Q: What does r2SCAN meta-GGA give for Mo5W4Sc (P4/mmm)?
A: The stiffness coefficient c11 is 438 GPa, the stiffness coefficient c12 is 154 GPa, the stiffness coefficient c13 is 133 GPa, the stiffness coefficient c33 is 375 GPa, the stiffness coefficient c44 is 87.7 GPa and the stiffness coefficient c66 is 110 GPa.

Q: What does r2SCAN meta-GGA give for Sc8As3PS4 (R-3m)?
A: The stiffness coefficient c11 is 182 GPa, the stiffness coefficient c12 is 48.9 GPa, the stiffness coefficient c13 is 61.5 GPa, the stiffness coefficient c33 is 165 GPa, the stiffness coefficient c44 is 80.8 GPa and the stiffness coefficient c14 is -18.2 GPa.

Task: estimate the r²SCAN+U result for Mn2BiSrO6 (Cm).
Answer: stiffness coefficient c44 95.3 GPa, stiffness coefficient c55 84.5 GPa, stiffness coefficient c66 89.8 GPa, stiffness coefficient c15 -18.2 GPa, stiffness coefficient c25 -5.9 GPa and stiffness coefficient c35 -10.5 GPa

Task: estimate the r²SCAN+rVV10 result for Sr2GaGeP (P21/m).
Answer: stiffness coefficient c46 -1.9 GPa

Task: estimate the r2SCAN meta-GGA result for YSc2P3 (Immm).
Answer: stiffness coefficient c44 52.5 GPa, stiffness coefficient c55 90.0 GPa and stiffness coefficient c66 54.1 GPa

Q: What does r2SCAN meta-GGA give for BiAu2Y5 (I4/mcm)?
A: The stiffness coefficient c11 is 96.6 GPa, the stiffness coefficient c12 is 49.6 GPa, the stiffness coefficient c13 is 51.7 GPa, the stiffness coefficient c33 is 87.2 GPa, the stiffness coefficient c44 is 39.7 GPa and the stiffness coefficient c66 is 15.5 GPa.

Task: estimate the r2SCAN meta-GGA result for PdAu4Al (Amm2).
Answer: stiffness coefficient c11 184 GPa, stiffness coefficient c12 145 GPa, stiffness coefficient c13 136 GPa, stiffness coefficient c22 168 GPa, stiffness coefficient c23 156 GPa and stiffness coefficient c33 176 GPa

Q: What does r2SCAN meta-GGA give for Pt2LaSr3 (C2/m)?
A: The stiffness coefficient c46 is -0.8 GPa.

Q: What does r2SCAN meta-GGA give for Ni5GeP2 (Immm)?
A: The stiffness coefficient c11 is 240 GPa, the stiffness coefficient c12 is 151 GPa, the stiffness coefficient c13 is 139 GPa, the stiffness coefficient c22 is 234 GPa, the stiffness coefficient c23 is 140 GPa and the stiffness coefficient c33 is 285 GPa.

Q: What does r²SCAN+U give for cubic perovskite NiKF3?
A: The stiffness coefficient c11 is 165 GPa, the stiffness coefficient c12 is 46.3 GPa and the stiffness coefficient c44 is 38.9 GPa.

Q: What does r2SCAN meta-GGA give for PtCa4N (C2/c)?
A: The stiffness coefficient c46 is 2.7 GPa.

Q: What does r2SCAN meta-GGA give for AgYSrSeS2 (Cmcm) (remark: elastically unstable)?
A: The stiffness coefficient c44 is -18.9 GPa, the stiffness coefficient c55 is 26.8 GPa and the stiffness coefficient c66 is 35.9 GPa.